Calculated properties

La2Ir3GaGe4 (P-4m2, no. 115)
functional: r²SCAN
color coordinate L*: 73
a* value: 5
b* (CIELAB color): 3
metric chroma C*_ab: 6

LaCu8Zn4 (I4/mmm)
functional: r²SCAN
color coordinate L*: 85
a* value: 5
b* (CIELAB color): 7
metric chroma C*_ab: 9

SrMgPt2Sn (I-4m2, no. 119)
functional: r²SCAN
color coordinate L*: 77
a* value: 7
b* (CIELAB color): 12
metric chroma C*_ab: 14

Hf2Pd3Au4 (C2/m, no. 12)
functional: r²SCAN
color coordinate L*: 75
a* value: 1
b* (CIELAB color): -1
metric chroma C*_ab: 1

Ta7Ru6B8 (P6/m, no. 175)
functional: r²SCAN
color coordinate L*: 80
a* value: -1
b* (CIELAB color): -2
metric chroma C*_ab: 2

BaTe5 (Cmmm, no. 65)
functional: r²SCAN+rVV10
color coordinate L*: 84
a* value: 2
b* (CIELAB color): 2
metric chroma C*_ab: 3

Sr3Rh2P (R-3c, no. 167)
functional: r²SCAN
color coordinate L*: 68
a* value: 3
b* (CIELAB color): -4
metric chroma C*_ab: 5

ScZrMo4 (F-43m, no. 216)
functional: r²SCAN
color coordinate L*: 85
a* value: -3
b* (CIELAB color): 4
metric chroma C*_ab: 5

ScTaFe2 (P4/mmm)
functional: r²SCAN
color coordinate L*: 76
a* value: 3
b* (CIELAB color): -2
metric chroma C*_ab: 4

BaPdScSe3 (P21/m, no. 11)
functional: r²SCAN+rVV10
color coordinate L*: 61
a* value: -5
b* (CIELAB color): -5
metric chroma C*_ab: 7

Sr2Zn2Ga3 (C2/m, no. 12)
functional: r²SCAN
color coordinate L*: 77
a* value: 2
b* (CIELAB color): 2
metric chroma C*_ab: 3

LaMgIn3 (I-4m2, no. 119)
functional: r²SCAN
color coordinate L*: 81
a* value: -1
b* (CIELAB color): 0.00
metric chroma C*_ab: 1

VNi8B2 (C2/m, no. 12)
functional: r²SCAN
color coordinate L*: 84
a* value: 0.00
b* (CIELAB color): 3
metric chroma C*_ab: 3

Sc3IrAu2 (P4/mmm)
functional: r²SCAN
color coordinate L*: 68
a* value: 11
b* (CIELAB color): 13
metric chroma C*_ab: 17

Ca2CuAg3 (Fmmm)
functional: r²SCAN
color coordinate L*: 87
a* value: -4
b* (CIELAB color): 7
metric chroma C*_ab: 8

TiNbVZn (P4mm, no. 99)
functional: r²SCAN
color coordinate L*: 78
a* value: 2
b* (CIELAB color): -2
metric chroma C*_ab: 3

PtAg5 (Cmmm)
functional: r²SCAN
color coordinate L*: 82
a* value: 3
b* (CIELAB color): 4
metric chroma C*_ab: 5

YAu2In2 (Pmmn, no. 59)
functional: r²SCAN
color coordinate L*: 84
a* value: -2
b* (CIELAB color): 8
metric chroma C*_ab: 8

Heusler Ni2CuSb
functional: r²SCAN
color coordinate L*: 69
a* value: -11
b* (CIELAB color): -10
metric chroma C*_ab: 15

LiPaPt6 (P4/mmm, no. 123)
functional: r²SCAN
color coordinate L*: 80
a* value: -6
b* (CIELAB color): 0.00
metric chroma C*_ab: 6

AgAu2Zn6 (C2/m, no. 12)
functional: r²SCAN
color coordinate L*: 88
a* value: 0.00
b* (CIELAB color): 0.00
metric chroma C*_ab: 0.00

La5S7 (C2/m, no. 12)
functional: r²SCAN+rVV10
color coordinate L*: 50
a* value: -2
b* (CIELAB color): -5
metric chroma C*_ab: 5

TiFeZn4 (F-43m, no. 216)
functional: r²SCAN
color coordinate L*: 81
a* value: 1
b* (CIELAB color): 15
metric chroma C*_ab: 15

La2Ni4Sn3Sb (P-4m2, no. 115)
functional: r²SCAN
color coordinate L*: 73
a* value: 2
b* (CIELAB color): 8
metric chroma C*_ab: 8

Ba2RhPtIn6 (Immm)
functional: r²SCAN
color coordinate L*: 81
a* value: -2
b* (CIELAB color): 2
metric chroma C*_ab: 3

RuRhPt2 (P4mm)
functional: r²SCAN
color coordinate L*: 91
a* value: 0.00
b* (CIELAB color): 2
metric chroma C*_ab: 2

YAuZn3 (Cmcm, no. 63)
functional: r²SCAN
color coordinate L*: 83
a* value: 6
b* (CIELAB color): 13
metric chroma C*_ab: 14

Ag2AuZn (I4/mmm, no. 139)
functional: r²SCAN
color coordinate L*: 95
a* value: -1
b* (CIELAB color): 12
metric chroma C*_ab: 12

CoNiCu (P4/nmm)
functional: r²SCAN
color coordinate L*: 86
a* value: -2
b* (CIELAB color): 5
metric chroma C*_ab: 6

Sr2GaBiP (P21/m, no. 11)
functional: r²SCAN+rVV10
color coordinate L*: 63
a* value: 2
b* (CIELAB color): -2
metric chroma C*_ab: 3

Pd2PtAg (Cmmm, no. 65)
functional: r²SCAN
color coordinate L*: 85
a* value: 1
b* (CIELAB color): 5
metric chroma C*_ab: 5

PdBiSb (F-43m, no. 216)
functional: r²SCAN+rVV10
color coordinate L*: 84
a* value: -5
b* (CIELAB color): -4
metric chroma C*_ab: 6